DFT results

formula & space group & functional & result \\
\hline
ZnCu₄Ni₄ & I4/mmm, #139 & r2SCAN & field gradient Vzz (Cu) 1.31 ×10²¹ V/m²; field gradient's asymmetry (Cu) 0.87; quadrupole coupling size (Cu) 6.94 MHz; highest NQR line (Cu) 3.88 MHz; field gradient Vzz (Zn) 1.35 ×10²¹ V/m²; field gradient's asymmetry (Zn) 0.00 \\
ScAuS₂ & R3̄m, #166 & r2SCAN & field gradient Vzz (Sc) 0.28 ×10²¹ V/m²; field gradient's asymmetry (Sc) 0.00; quadrupole coupling size (Sc) 1.48 MHz; highest NQR line (Sc) 0.316 MHz; field gradient Vzz (S) 7.14 ×10²¹ V/m²; field gradient's asymmetry (S) 0.00 \\
Sn₂Ca₄N & I4₁/amd, #141 & r2SCAN & field gradient Vzz (Sn) -24.2 ×10²¹ V/m²; field gradient's asymmetry (Sn) 0.10; field gradient Vzz (N) -0.25 ×10²¹ V/m²; field gradient's asymmetry (N) 0.00; quadrupole coupling size (N) 0.123 MHz; highest NQR line (N) 0.093 MHz \\
IrCrFeO₆ & P3̄1c, #163 & r2SCAN+U & field gradient Vzz (Fe) -0.07 ×10²¹ V/m²; field gradient's asymmetry (Fe) 0.00; field gradient Vzz (Cr) 0.79 ×10²¹ V/m²; field gradient's asymmetry (Cr) 0.00; quadrupole coupling size (Cr) 2.86 MHz; highest NQR line (Cr) 1.43 MHz \\
LiSi₂BO₆ & Ibam, #72 & r2SCAN & field gradient Vzz (Li) -0.168 ×10²¹ V/m²; field gradient's asymmetry (Li) 0.25; quadrupole coupling size (Li) 0.163 MHz; highest NQR line (Li) 0.082 MHz; field gradient Vzz (Si) 1.02 ×10²¹ V/m²; field gradient's asymmetry (Si) 0.32 \\
CrPt2Si3 & Pmc21 & r2SCAN & field gradient Vzz (Cr) -3.59 ×10²¹ V/m²; field gradient's asymmetry (Cr) 0.49; quadrupole coupling size (Cr) 13.0 MHz; highest NQR line (Cr) 6.76 MHz \\
La3NiGa3Ge2 & P-62m & r2SCAN & field gradient Vzz (La) 6.30 ×10²¹ V/m²; field gradient's asymmetry (La) 0.60; quadrupole coupling size (La) 31.4 MHz; highest NQR line (La) 6.47 MHz; field gradient Vzz (Ni) 1.58 ×10²¹ V/m²; field gradient's asymmetry (Ni) 0.00 \\
In2ZrBr4Cl2 & C2/m & r2SCAN+rVV10 & field gradient Vzz (In) -1.47 ×10²¹ V/m²; field gradient's asymmetry (In) 0.21; quadrupole coupling size (In) 27.5 MHz; highest NQR line (In) 4.56 MHz; field gradient Vzz (Zr) -6.00 ×10²¹ V/m²; field gradient's asymmetry (Zr) 0.20 \\
Y₄Si₃S₁₂ & R3c, #161 & r2SCAN & field gradient Vzz (Si) 2.00 ×10²¹ V/m²; field gradient's asymmetry (Si) 0.80 \\
CaMgSn2Se4 & P2/m & r2SCAN+rVV10 & field gradient Vzz (Ca) 0.50 ×10²¹ V/m²; field gradient's asymmetry (Ca) 0.67; quadrupole coupling size (Ca) 0.498 MHz; highest NQR line (Ca) 0.102 MHz; field gradient Vzz (Mg) 0.106 ×10²¹ V/m²; field gradient's asymmetry (Mg) 0.87 \\
AgAsSe2 & R-3m & r2SCAN & field gradient Vzz (Ag) -1.01 ×10²¹ V/m²; field gradient's asymmetry (Ag) 0.00; field gradient Vzz (As) -0.158 ×10²¹ V/m²; field gradient's asymmetry (As) 0.00; quadrupole coupling size (As) 1.19 MHz; highest NQR line (As) 0.595 MHz \\
C₇H₅KOS & C2/c, #15 & r2SCAN+rVV10 & field gradient Vzz (K) 1.95 ×10²¹ V/m²; field gradient's asymmetry (K) 0.94; quadrupole coupling size (K) 2.84 MHz; highest NQR line (K) 1.62 MHz; field gradient Vzz (O) -14.9 ×10²¹ V/m²; field gradient's asymmetry (O) 0.21 \\
Y₆NSe₃S₂ & C2/m, #12 & r2SCAN & field gradient Vzz (N) 0.18 ×10²¹ V/m²; field gradient's asymmetry (N) 0.68; quadrupole coupling size (N) 0.089 MHz; highest NQR line (N) 0.082 MHz; field gradient Vzz (S) -0.99 ×10²¹ V/m²; field gradient's asymmetry (S) 0.01 \\
Hg₂LiKF₈ & P1̄, #2 & r2SCAN & field gradient Vzz (K) -2.14 ×10²¹ V/m²; field gradient's asymmetry (K) 0.67; quadrupole coupling size (K) 3.12 MHz; highest NQR line (K) 1.67 MHz; field gradient Vzz (Li) 0.065 ×10²¹ V/m²; field gradient's asymmetry (Li) 0.70 \\
PdRuZr₄ & Cmmm, #65 & r2SCAN & field gradient Vzz (Ru) -5.34 ×10²¹ V/m²; field gradient's asymmetry (Ru) 0.06; quadrupole coupling size (Ru) 59.4 MHz; highest NQR line (Ru) 17.8 MHz; field gradient Vzz (Pd) -2.62 ×10²¹ V/m²; field gradient's asymmetry (Pd) 0.02 \\
Ni₃Sc₃Si & C2/m, #12 & r2SCAN & field gradient Vzz (Si) -0.69 ×10²¹ V/m²; field gradient's asymmetry (Si) 0.80 \\